First-principles data

With r²SCAN+U+rVV10, we obtain for Rb3CrCl7 (rubidium chromium chloride) (space group P4/mbm, tetragonal) a minimum Cr–Cl interatomic distance of 2.30 Å and a minimum Rb–Cl interatomic distance of 3.25 Å.
With r²SCAN, we obtain for EuHgPb (space group P63mc) a minimum Hg–Pb interatomic distance of 3.00 Å and a minimum Eu–Hg interatomic distance of 3.27 Å.